BiBr2Cl (Cmcm) by HSE06+D3 => calculated band gap 3.0 eV